{"compound": "orthorhombic BeSeO₄·4H₂O", "space_group": "Cmce", "method": "r2SCAN+rVV10", "electron occupation of the 1s subshell per hydrogen atom": 0.4, "mean energy of the filled hydrogen 1s states measured from the valence band edge [eV]": -6.70, "electron occupation of the 4p subshell per selenium atom": 1.4, "mean energy of the filled selenium 4p states measured from the valence band edge [eV]": -4.83, "electron occupation of the 2p subshell per oxygen atom": 5.0, "mean energy of the filled oxygen 2p states measured from the valence band edge [eV]": -2.89}
{"compound": "rhombohedral La₈As₃TeSe₄", "space_group": "R-3m", "method": "r2SCAN+rVV10", "electron occupation of the 5d subshell per lanthanum atom": 2.0, "electron occupation of the 4f subshell per lanthanum atom": 0.2, "EF-referenced center of mass of the occupied La 4f partial DOS [eV]": -2.29, "electron occupation of the 4s subshell per arsenic atom": 1.5, "EF-referenced center of mass of the occupied As 4s partial DOS [eV]": -10.60, "electron occupation of the 4p subshell per arsenic atom": 3.7}